Computed values

lillianite (Pb3Bi2S6)
functional: LAK
remark: it relaxed far from the starting structure
E_form: -0.6 eV/atom

InGa3Al4N8 (space group R3m)
functional: PET-OMat-S (machine-learned potential)
E_form: -0.9 eV/atom

GeMo2SiSb2 (space group P-4m2)
functional: PET-OMat-S (machine-learned potential)
E_form: 0.0 eV/atom

CdBi2 (space group P-3m1)
functional: r2SCAN+rVV10
E_form: 0.1 eV/atom

Li3F2Cl (space group P-3m1)
functional: MS1
E_form: -2.5 eV/atom

BaIr2Cu (space group R3m)
functional: r²SCAN
E_form: -0.2 eV/atom

ordered GaAs0.25P0.75 (space group P-43m)
functional: r2SCAN+rVV10
E_form: -0.5 eV/atom

NaCo3O6 (space group C2/m)
functional: r2SCAN+U+rVV10
E_form: -1.2 eV/atom

ScIrCoGa (space group F-43m)
functional: BEEF-vdW
E_form: -0.6 eV/atom

D022 TaAl3
functional: HSE06, corrected for spin-orbit coupling
E_form: -0.4 eV/atom
lab value: formation enthalpy -26.1 kcal/mol (298 K)

C5H4Cl2N2O (space group Pna21)
functional: r2SCAN+rVV10
E_form: -0.1 eV/atom

Ca2Bi2S7 (space group Imma)
functional: MACE-MPA-0 (machine-learned potential)
E_form: -0.7 eV/atom